Q: What does G₀W₀@r2SCAN give for LiAl7Si2N10 in P21, #4?
A: The calculated difference between the direct and fundamental G0W0 band gaps without excitonic effects is 0.17 eV.

Q: What does DFT-r2SCAN give for Na2Cu2ZnTe3 (sodium copper zinc telluride) in P63mc, #186?
A: The formation enthalpy is -0.6 eV per atom.